Simulation summary

## Cl₉Pd₂Rb₅ in C2/m
r2SCAN+rVV10 results
largest atomic moment: 0.91 μB
magnetisation: 0.00 T
lead of parallel spins over the best other order: -106 meV per magnetic atom